First-principles data

When TcSc$_2$Lu in P4/mmm is calculated with r2SCAN+rVV10, the mass density is 6.87 g/cm³, the E$_{coh}$ is 4.99 eV per atom and the N(E$_F$) is 0.758 per eV per atom. We ran DFT (r2SCAN) on Pt$_2$KB in I4/mmm and found that its mass density is 8.28 g/cm³, its E$_{coh}$ is 4.90 eV per atom and its N(E$_F$) is 0.28 per eV per atom. We ran r2SCAN+rVV10 on KTlSb2Te4 in R-3m and found that its mass density is 6.05 g/cm³, its decomposition energy (negative if stable) is 1 meV atom⁻¹ and its E$_{coh}$ is 2.79 eV per atom. When HgPb$_2$O$_2$Br$_2$ in C2/m is calculated with r2SCAN+rVV10, the mass density is 8.33 g/cm³, the decomposition energy (negative if stable) is -53 meV atom⁻¹ and the E$_{coh}$ is 3.29 eV per atom. When LaPt2Si2 in I4/mmm is calculated with DFT (r2SCAN), the mass density is 10.59 g/cm³, the decomposition energy (negative if stable) is 102 meV atom⁻¹, the E$_{coh}$ is 6.01 eV per atom and the N(E$_F$) is 0.56 per eV per atom. We ran r2SCAN+rVV10 on Mn3Cr3Se8 in R-3m and found that its mass density is 5.24 g/cm³, its decomposition energy (negative if stable) is 14 meV atom⁻¹, its E$_{coh}$ is 3.95 eV per atom and its N(E$_F$) is 0.18 per eV per atom. We ran DFT (r2SCAN) on TaOsK$_2$O$_6$ in Fm-3m and found that its mass density is 7.39 g/cm³ and its E$_{coh}$ is 5.68 eV per atom. We ran DFT (r2SCAN) on CuKO in Cmcm and found that its mass density is 3.09 g/cm³, its decomposition energy (negative if stable) is 19 meV atom⁻¹ and its E$_{coh}$ is 3.60 eV per atom. In the lab, CuKO (KAgO type, I-4m2) shows a density of 3.27 g/cm³ (directly measured density). When TiCs$_2$Cl$_6$ in Fm-3m is calculated with r2SCAN+rVV10, the mass density is 3.34 g/cm³, the decomposition energy (negative if stable) is -75 meV atom⁻¹ and the E$_{coh}$ is 3.83 eV per atom. In the lab, it shows a density of 3.28 g/cm³ (298 K). When Ba$_2$LiP in P6$_3$/mmc is calculated with DFT (r2SCAN), the mass density is 3.50 g/cm³, the decomposition energy (negative if stable) is 48 meV atom⁻¹, the E$_{coh}$ is 3.04 eV per atom and the N(E$_F$) is 0.43 per eV per atom. When Mn$_3$Rb$_2$Te$_4$ in C222 is calculated with r2SCAN+rVV10, the mass density is 4.79 g/cm³ and the E$_{coh}$ is 3.36 eV per atom. When cubic Laves phase Pd$_2$Sr in Fd-3m is calculated with DFT (r2SCAN), the mass density is 8.23 g/cm³, the decomposition energy (negative if stable) is -63 meV atom⁻¹, the E$_{coh}$ is 3.99 eV per atom and the N(E$_F$) is 0.32 per eV per atom. Measurements on it find a density of 8.474 g/cm³ (Cu2Mg type (C15)). We ran r2SCAN+U on CrAlAu$_2$O$_4$ in R-3m and found that its mass density is 9.64 g/cm³ and its decomposition energy (negative if stable) is 16 meV atom⁻¹. We ran r2SCAN+U on RhFeF$_6$ in R-3 and found that its mass density is 4.67 g/cm³ and its decomposition energy (negative if stable) is 22 meV atom⁻¹. We ran DFT (r2SCAN) on CoFeBaAs$_2$ in I-4m2 and found that its mass density is 6.43 g/cm³, its decomposition energy (negative if stable) is 47 meV atom⁻¹, its E$_{coh}$ is 4.08 eV per atom and its N(E$_F$) is 0.39 per eV per atom. We ran DFT (r2SCAN) on Nb$_{10}$Ba$_3$O$_{20}$ in P2/m and found that its mass density is 6.53 g/cm³, its decomposition energy (negative if stable) is 41 meV atom⁻¹, its E$_{coh}$ is 6.70 eV per atom and its N(E$_F$) is 0.20 per eV per atom.